Calculated properties

- Ni7Ce2P4 (#31): r²SCAN unscreened plasma energy of free electrons 1.30 eV, least unscreened plasma energy over polarisations 0.99 eV, lowest plasmon 17.61 eV, sunlight absorbed by an opaque piece 47 %, daylight through a 10 nm film 29 %, width of hyperbolic range 0.00 eV
- C7H6N4Te3 (#2): r2SCAN+D3(BJ) formation energy 0.16 eV per atom
- SnSrSe3 (#62), 300 K: r2SCAN+rVV10 cubic forces at classical thermal displacements percent of harmonic 20, four phonon percent of heat carrying phonons scattering 7, tunnelling percent of conductivity 12
- pyrite-type CuS2(100)/tetragonal CaHCl(001) stack: r2SCAN+rVV10 (remark: this method failed a lab check: work of separation) work of separation 0.206 J/m²
- Ag4Mg7Ca3 (#12), point defect Al_Mg (site 2 of 4), 1 in every 21 substituted: HSE06 density of states within about 0.4 eV of the Fermi level 0.445 states/eV per atom
- Y3Ni2Ge4 (C2/m): r²SCAN permittivity at 633 nm (ε1) -0.17, permittivity at 633 nm (ε2) 12
- InNi2CoC (#123): r2SCAN + SOC orbital moments (spins along c, Co) 0.061 μB, orbital moments (spins along a, C) 0.003 μB
- Ag3PdY4 (#25): r²SCAN bulk modulus 72 GPa
- Al(OH)2Cl·2H2O (#15): GW (G₀W₀@r2SCAN) theoretical band gap 9.11 eV
- PdSi64 (#215), point defect H_i: r2SCAN, against HSE06's band edges defect's donor level, below the conduction-band bottom 0.26 eV, defect's deepest level, from the nearer band edge 0.26 eV, defect's acceptor level, above the valence-band top 0.95 eV, formation energy of interstitial H⁺ at the valence-band top 1.01 eV
- AlZr2Mg (#123): rVV10 lowest optical phonon at the zone centre (negative if imaginary) 153.2 cm⁻¹
- Ga2Pt2La (#129): r²SCAN unscreened plasma energy of free electrons 4.52 eV, least unscreened plasma energy over polarisations 2.64 eV, lowest plasmon 13.37 eV, plasmonic quality −ε1/ε2 at 633 nm 0.46, sunlight absorbed by an opaque piece 38 %, daylight through a 10 nm film 36 %